Simulation summary

Within DFT-r2SCAN, triclinic SrCu$_2$GaF$_8$ (strontium copper gallium fluoride) in P$\bar{1}$ is found to have a second-order elastic constant C$_{45}$ of -5.5 GPa, a second-order elastic constant C$_{46}$ of -4.0 GPa and a second-order elastic constant C$_{56}$ of -9.0 GPa.